Calculated properties

1. HfSiO4 in I41/amd: r²SCAN, of the electrons alone, at long wavelengths refractive index 1.925, birefringence 0.052
2. Ba₂TiGe₂O₈ in Cmm2, No. 35: DFT-PBEsol (remark: of the electrons alone, at long wavelengths) refractive index 1.88, birefringence 0.0385
3. TiO(SeO₃) in P2₁2₁2₁, No. 19: r²SCAN, of the electrons alone, at long wavelengths refractive index 2.160, birefringence 0.103